DFT results

[r2SCAN] Ca2Pt5Au5 (Pmmm): energy above the convex hull = 25 meV atom⁻¹, cohesive energy E_c = 4.65 eV per atom, DOS at the Fermi level = 0.38 per eV per atom, γ_band = 10.8 mJ/(mol K²), mass density = 14.61 g/cm³, ΔH_f (incl. SOC) = -0.506 eV per atom
[r2SCAN] Sc2HfZrO (P4/mmm): energy above the convex hull = 102 meV atom⁻¹, cohesive energy E_c = 5.78 eV per atom, DOS at the Fermi level = 0.82 per eV per atom, γ_band = 9.70 mJ/(mol K²), mass density = 6.81 g/cm³, ΔH_f (incl. SOC) = -1.197 eV per atom